lanthanum tantalum sulfide (LaTaS4) in I41/amd by r2SCAN+rVV10 => bulk over shear modulus 3.56, longitudinal sound speed 4.18 km/s, transverse sound speed 1.89 km/s, mean sound speed 2.13 km/s, Debye temperature 209 K, minimum lattice thermal conductivity 0.48 W/(m K)
yttrium nickel iridium silicide (Y2NiIr3Si4) in P-4m2 by r2SCAN (remark: metallic, and in good metals electrons carry most of the heat) => bulk over shear modulus 3.04, longitudinal sound speed 5.20 km/s, transverse sound speed 2.49 km/s, mean sound speed 2.80 km/s, Debye temperature 329 K, minimum lattice thermal conductivity 0.88 W/(m K)
As2LaSb in Cm by r2SCAN+rVV10 (remark: metallic, and in good metals electrons carry most of the heat) => bulk over shear modulus 1.67, longitudinal sound speed 4.14 km/s, transverse sound speed 2.39 km/s, mean sound speed 2.65 km/s, Debye temperature 266 K, minimum lattice thermal conductivity 0.56 W/(m K)
Rb4GeO4 in P21/c by r2SCAN => bulk over shear modulus 2.69, longitudinal sound speed 3.24 km/s, transverse sound speed 1.62 km/s, mean sound speed 1.82 km/s, Debye temperature 197 K, minimum lattice thermal conductivity 0.48 W/(m K)
titanium tantalum oxide (TiTa2O6) in C2/m by r2SCAN+U => bulk over shear modulus 2.39, longitudinal sound speed 6.76 km/s, transverse sound speed 3.50 km/s, mean sound speed 3.92 km/s, Debye temperature 516 K, minimum lattice thermal conductivity 1.5 W/(m K)
barium strontium ruthenium oxide (BaSrRuO4) in I4mm by r2SCAN (remark: metallic, and in good metals electrons carry most of the heat) => bulk over shear modulus 1.96, longitudinal sound speed 5.90 km/s, transverse sound speed 3.25 km/s, mean sound speed 3.62 km/s, Debye temperature 442 K, minimum lattice thermal conductivity 1.2 W/(m K)
LaRh2P in Cmmm by r2SCAN (remark: metallic, and in good metals electrons carry most of the heat) => bulk over shear modulus 2.39, longitudinal sound speed 5.20 km/s, transverse sound speed 2.69 km/s, mean sound speed 3.02 km/s, Debye temperature 340 K, minimum lattice thermal conductivity 0.85 W/(m K)
niobium vanadium selenide (Nb3VSe8) in R-3m by r2SCAN+rVV10 (remark: metallic, and in good metals electrons carry most of the heat) => bulk over shear modulus 1.76, longitudinal sound speed 3.36 km/s, transverse sound speed 1.91 km/s, mean sound speed 2.12 km/s, Debye temperature 224 K, minimum lattice thermal conductivity 0.50 W/(m K)
BrH2LaS2 in P21/m by r2SCAN => bulk over shear modulus 1.94, longitudinal sound speed 3.68 km/s, transverse sound speed 2.04 km/s, mean sound speed 2.27 km/s, Debye temperature 246 K, minimum lattice thermal conductivity 0.57 W/(m K)
palladium copper arsenide (Pd6CuAs) in I4/mmm by r2SCAN (remark: metallic, and in good metals electrons carry most of the heat) => bulk over shear modulus 4.08, longitudinal sound speed 4.54 km/s, transverse sound speed 1.95 km/s, mean sound speed 2.21 km/s, Debye temperature 270 K, minimum lattice thermal conductivity 0.79 W/(m K)
α-bismuth triselenide by r2SCAN+rVV10 => bulk over shear modulus 1.64, longitudinal sound speed 2.85 km/s, transverse sound speed 1.65 km/s, mean sound speed 1.83 km/s, Debye temperature 177 K, minimum lattice thermal conductivity 0.36 W/(m K); vs lab value: Debye temperature = 180 K
scandium hafnium phosphide (ScHf5P6) in C2/m by r2SCAN (remark: metallic, and in good metals electrons carry most of the heat) => bulk over shear modulus 1.67, longitudinal sound speed 5.45 km/s, transverse sound speed 3.14 km/s, mean sound speed 3.49 km/s, Debye temperature 397 K, minimum lattice thermal conductivity 0.95 W/(m K)
Sc-Cu compound Sc2Cu3 in Fdd2 by r2SCAN (remark: metallic, and in good metals electrons carry most of the heat) => bulk over shear modulus 4.47, longitudinal sound speed 4.76 km/s, transverse sound speed 1.98 km/s, mean sound speed 2.24 km/s, Debye temperature 264 K, minimum lattice thermal conductivity 0.76 W/(m K)
tantalum niobium nickel phosphide (TaNb4Ni4P4) in I4/m by r2SCAN (remark: metallic, and in good metals electrons carry most of the heat) => bulk over shear modulus 1.90, longitudinal sound speed 6.70 km/s, transverse sound speed 3.72 km/s, mean sound speed 4.15 km/s, Debye temperature 521 K, minimum lattice thermal conductivity 1.4 W/(m K)
GdNi2O4 in C2/c by r2SCAN+U => bulk over shear modulus 2.40, longitudinal sound speed 5.97 km/s, transverse sound speed 3.09 km/s, mean sound speed 3.46 km/s, Debye temperature 461 K, minimum lattice thermal conductivity 1.4 W/(m K)
B4Ga3O12Sr in R32 by r2SCAN => bulk over shear modulus 2.80, longitudinal sound speed 7.51 km/s, transverse sound speed 3.69 km/s, mean sound speed 4.15 km/s, Debye temperature 574 K, minimum lattice thermal conductivity 1.8 W/(m K)
Cl6LiRb2Sb in Fm-3m by r2SCAN+rVV10 => bulk over shear modulus 1.91, longitudinal sound speed 3.78 km/s, transverse sound speed 2.10 km/s, mean sound speed 2.34 km/s, Debye temperature 232 K, minimum lattice thermal conductivity 0.49 W/(m K)
Zn-Ga-Al compound Zn3Ga2Al3 in Immm by r2SCAN (remark: metallic, and in good metals electrons carry most of the heat) => bulk over shear modulus 4.46, longitudinal sound speed 4.39 km/s, transverse sound speed 1.83 km/s, mean sound speed 2.07 km/s, Debye temperature 245 K, minimum lattice thermal conductivity 0.71 W/(m K)
iron gold oxide (Fe3AuO) in Cmcm by r2SCAN (remark: metallic, and in good metals electrons carry most of the heat) => bulk over shear modulus 2.82, longitudinal sound speed 4.83 km/s, transverse sound speed 2.37 km/s, mean sound speed 2.66 km/s, Debye temperature 342 K, minimum lattice thermal conductivity 0.99 W/(m K)
YRuGeSi in P21/m by r2SCAN (remark: metallic, and in good metals electrons carry most of the heat) => bulk over shear modulus 2.26, longitudinal sound speed 5.57 km/s, transverse sound speed 2.94 km/s, mean sound speed 3.28 km/s, Debye temperature 371 K, minimum lattice thermal conductivity 0.92 W/(m K)
FLuO3Se in P21/c by r2SCAN => bulk over shear modulus 1.50, longitudinal sound speed 4.54 km/s, transverse sound speed 2.70 km/s, mean sound speed 2.99 km/s, Debye temperature 379 K, minimum lattice thermal conductivity 1.0 W/(m K)
La-Y-Ga compound La2YGa2 in P4/mbm by r2SCAN (remark: metallic, and in good metals electrons carry most of the heat) => bulk over shear modulus 1.82, longitudinal sound speed 3.97 km/s, transverse sound speed 2.24 km/s, mean sound speed 2.49 km/s, Debye temperature 242 K, minimum lattice thermal conductivity 0.50 W/(m K)
Ca-Sc-Ga compound CaSc2Ga4 in Immm by r2SCAN (remark: metallic, and in good metals electrons carry most of the heat) => bulk over shear modulus 1.69, longitudinal sound speed 4.95 km/s, transverse sound speed 2.85 km/s, mean sound speed 3.16 km/s, Debye temperature 343 K, minimum lattice thermal conductivity 0.78 W/(m K)
scandium zirconium nitride (ScZr3N) in Pm-3m by r2SCAN (remark: metallic, and in good metals electrons carry most of the heat) => bulk over shear modulus 2.00, longitudinal sound speed 6.06 km/s, transverse sound speed 3.32 km/s, mean sound speed 3.70 km/s, Debye temperature 413 K, minimum lattice thermal conductivity 0.99 W/(m K)
lutetium gallium oxide (LuGaO3) in P63/mmc by r2SCAN => bulk over shear modulus 2.28, longitudinal sound speed 6.10 km/s, transverse sound speed 3.21 km/s, mean sound speed 3.59 km/s, Debye temperature 468 K, minimum lattice thermal conductivity 1.3 W/(m K)
Pb4Cu(SO4)2(OH)6 in P-1 by r2SCAN => bulk over shear modulus 2.63, longitudinal sound speed 3.34 km/s, transverse sound speed 1.68 km/s, mean sound speed 1.88 km/s, Debye temperature 243 K, minimum lattice thermal conductivity 0.70 W/(m K)
ZrTaNi2 in Amm2 by r2SCAN (remark: metallic, and in good metals electrons carry most of the heat) => bulk over shear modulus 4.16, longitudinal sound speed 4.77 km/s, transverse sound speed 2.04 km/s, mean sound speed 2.30 km/s, Debye temperature 275 K, minimum lattice thermal conductivity 0.80 W/(m K)
WN2 in Fd-3m by r2SCAN => bulk over shear modulus 4.65, longitudinal sound speed 6.07 km/s, transverse sound speed 2.48 km/s, mean sound speed 2.81 km/s, Debye temperature 284 K, minimum lattice thermal conductivity 0.71 W/(m K)
lanthanum copper arsenide (LaCu4As2) in P42/mnm by r2SCAN (remark: metallic, and in good metals electrons carry most of the heat) => bulk over shear modulus 3.47, longitudinal sound speed 4.29 km/s, transverse sound speed 1.95 km/s, mean sound speed 2.20 km/s, Debye temperature 258 K, minimum lattice thermal conductivity 0.71 W/(m K)
AgOSY in Pcca by r2SCAN => bulk over shear modulus 2.55, longitudinal sound speed 4.61 km/s, transverse sound speed 2.34 km/s, mean sound speed 2.62 km/s, Debye temperature 302 K, minimum lattice thermal conductivity 0.77 W/(m K)
SnAsTe3 in P21/m by r2SCAN+rVV10 (remark: metallic, and in good metals electrons carry most of the heat) => bulk over shear modulus 2.51, longitudinal sound speed 2.71 km/s, transverse sound speed 1.38 km/s, mean sound speed 1.55 km/s, Debye temperature 146 K, minimum lattice thermal conductivity 0.31 W/(m K)
copper cobalt selenide (Cu3Co3Se8) in R-3m by r2SCAN (remark: metallic, and in good metals electrons carry most of the heat) => bulk over shear modulus 2.90, longitudinal sound speed 4.59 km/s, transverse sound speed 2.23 km/s, mean sound speed 2.50 km/s, Debye temperature 284 K, minimum lattice thermal conductivity 0.73 W/(m K)